Simulation summary

According to r2SCAN, TiNbSn4 [I4/mcm] has a shear modulus of 43.4 GPa, a Young's modulus of 113 GPa, a Poisson ratio of 0.30, a density of 7.53 g/cm³, a hydrostatic bulk modulus of 93.4 GPa and a universal anisotropy index of 0.17.

At the r2SCAN level, GeVO2 [R-3m] shows a formation energy of -1.82 eV per atom.

At the optPBE-vdW level, the Mg-Pt-Cu-Ga compound MgPtCuGa [F-43m] shows a formation energy of -0.48 eV per atom.

According to r2SCAN, K7BaY2B15O30 [R32] has a bulk modulus of 55 GPa.

At the r2SCAN level, the Ir-Ga compound Ir5Ga3 [Cmmm] shows a states at Fermi level with spin-orbit coupling of 0.67 per eV per atom.

When BaAl2O4 (P63) is measured, the refractive index is 1.683 (at 589 nm). At the r2SCAN level, barium aluminum oxide (BaAl2O4) [Ama2] shows a lowest optical phonon at the zone centre (negative if imaginary) of 35.19 cm⁻¹, a mean electronic relative permittivity of 2.869 and a long-wavelength refractive index (mean over directions) of 1.694.

According to r2SCAN, zirconium gold germanide (Zr2AuGe2) [P4/mbm] has an interband ε2 (0.5 eV) of 35, an interband ε2 (0.75 eV) of 28, an interband ε2 (1 eV) of 23, an interband ε2 (1.25 eV) of 21, an interband ε2 (1.5 eV) of 21 and an interband ε2 (2 eV) of 20.

According to PBEsol, copper tantalum oxide (CuTaO3) [R-3c] has a lowest optical phonon at the zone centre (negative if imaginary) of -37.65 cm⁻¹.

According to r2SCAN, the Sr-Cu-Au compound Sr3CuAu [C2/m] has a field gradient Vzz (Cu) of 3.77 ×10²¹ V/m², a field gradient's asymmetry (Cu) of 0.87, a quadrupole coupling size (Cu) of 20.1 MHz and a highest NQR line (Cu) of 11.2 MHz.

According to HSE06, lithium gallium osmium oxide (Li4GaOsO6) [C2] has a computed least direct gap of 2.84 eV.

According to HSE06 with spin–orbit coupling, gold hafnium telluride (Au2HfTe3) [C2/m] has a undoped Seebeck coefficient (600 K) of -65 μV/K and a undoped Seebeck coefficient (900 K) of -61 μV/K.

According to r2SCAN, the Nb-Ti-Ni compound Nb2TiNi [P4mm] (remark: doubtful) has a mean Fermi velocity of 2.219 10⁵ m/s.

According to r²SCAN+rVV10, barium lead arsenide (BaPb2As2) [R-3m] has a field gradient Vzz (Ba) of -1.80 ×10²¹ V/m², a field gradient's asymmetry (Ba) of 0.00, a quadrupole coupling size (Ba) of 10.3 MHz, a highest NQR line (Ba) of 5.13 MHz, a field gradient Vzz (Pb) of -9.52 ×10²¹ V/m² and a field gradient's asymmetry (Pb) of 0.00.

According to r2SCAN, calcium tin sulfide (Ca3SnS4) [P4/mmm] has a mean electron effective mass of 0.16 electron masses.

According to r2SCAN, Fe6Ni5Pt [Cmmm] has a plasma frequency of 6.25 eV, a rms Fermi velocity of 5.34 ×10⁵ m/s, a resistivity times mean free path of 8.26 ×10⁻¹⁶ Ω m², a lowest plasma frequency of 6.08 eV, a highest plasma frequency of 6.52 eV and a resistivity times mean free path along best axis of 7.36 ×10⁻¹⁶ Ω m².

At the MACE-MPA-0 (machine-learned potential) level, the Sr-Ca-Zn compound SrCa2Zn2 [Cmmm] shows a shear modulus (Hill average) of 12.58 GPa, a Young's modulus (Hill average) of 32.22 GPa, a Poisson's ratio (Hill average) of 0.281, a longitudinal speed of sound in a polycrystal of 3.634 km/s, a transverse speed of sound in a polycrystal of 2.005 km/s and an elastic Debye temperature of 210.2 K.

According to r²SCAN with HSE06 band edges, F substituting for O in calcium titanium oxide (CaTi2O5) [Pbam] (site 4f at 0 0.5 0.29, in the growth that favours it most) (remark: further charges may be stable) has a formation energy with Fermi level in mid gap of -1.36 eV.

According to r²SCAN+rVV10, Li2SnGeSe4 [Cm] has a nearest neighbours (Ge–Se) of 2.35 Å, a nearest neighbours (Li–Se) of 2.56 Å and a nearest neighbours (Sn–Se) of 2.79 Å.

At the LDA level, Mo3SnS6Se2 [P3m1] shows a density of states within about 0.4 eV of the Fermi level of 0.088 states/eV per atom.

At the r2SCAN level, GaAl2N3 [Cm] shows a density of 4.27 g/cm³, an energy above competing phases of 6 meV/atom and a cohesive energy of 5.36 eV/atom.

At the r2SCAN level, yttrium ruthenium iridium carbide (YRu2IrC) [P4/mmm] shows a plasma frequency of 4.49 eV, a rms Fermi velocity of 5.78 ×10⁵ m/s, a resistivity times mean free path of 14.6 ×10⁻¹⁶ Ω m², a lowest plasma frequency of 3.99 eV, a highest plasma frequency of 4.72 eV and a resistivity times mean free path along best axis of 13.4 ×10⁻¹⁶ Ω m².

According to r²SCAN with spin–orbit coupling, LaAgOS [P4/nmm] has a undoped conductivity over relaxation time (a, 900 K) of 0.00012 ×10¹⁸ per Ω m s and a undoped conductivity over relaxation time (c, 900 K) of 6.7e-05 ×10¹⁸ per Ω m s.

At the r²SCAN+U level, AgNi2RuO6 [R3] shows an elastic constant (C15) of 1.6 GPa.

According to r2SCAN, lanthanum copper silicide (La8CuSi2) [C2/m] has a states at the Fermi level per eV per atom of its element (La 5d) of 0.96, a states at the Fermi level per eV per atom of its element (La 4f) of 0.12, a states at the Fermi level per eV per atom of its element (Cu 3d) of 0.12 and a states at the Fermi level per eV per atom of its element (Si 3p) of 0.20.

According to r2SCAN, lanthanum nickel germanide (La3Ni2Ge2) [Immm] has a computed band gap of 0.00 eV.

At the r2SCAN level, the Pd-Au-Al compound PdAuAl2 [C2/m] shows a volume of 16.0 Å³ per atom.

At the r2SCAN level, the W-Cr compound WCr3 [Fm-3m] shows a net magnetic moment of 0.01 μB per atom.

According to HSE06, MnFe2SiGe [Pm] (remark: doubtful: it includes the strain energy of another functional's geometry) has a formation energy of 0.01 eV per atom.

According to r2SCAN, scandium magnesium silicide (ScMgSi) [I4/mmm] has a field gradient Vzz (Sc) of 0.47 ×10²¹ V/m², a field gradient's asymmetry (Sc) of 0.00, a quadrupole coupling size (Sc) of 2.51 MHz, a highest NQR line (Sc) of 0.537 MHz, a field gradient Vzz (Mg) of 0.41 ×10²¹ V/m² and a field gradient's asymmetry (Mg) of 0.48.

According to r2SCAN, BaSrMg2Ta2N6 [P2/c] has a density of 7.00 g/cm³, an energy above competing phases of 3 meV/atom and a cohesive energy of 5.64 eV/atom.

According to r²SCAN with spin–orbit coupling, holes in bismuth aluminum bromide (BiAlBr6) [P-1] has a Seebeck coefficient at 300 K (doping 1e+18 per cm³) of 652 μV/K, a Seebeck coefficient at 300 K (doping 1e+19 per cm³) of 454 μV/K, a Seebeck coefficient at 300 K (doping 1e+20 per cm³) of 261 μV/K and a Seebeck coefficient at 300 K (doping 1e+21 per cm³) of 93 μV/K.

According to r2SCAN, the Sr-Co-Ga compound SrCo4Ga8 [I4/mmm] has a states at the Fermi level per eV per atom of its element (Sr 4d) of 0.26, a states at the Fermi level per eV per atom of its element (Co 3d) of 0.79, a states at the Fermi level per eV per atom of its element (Ga 4s) of 0.050 and a states at the Fermi level per eV per atom of its element (Ga 4p) of 0.17.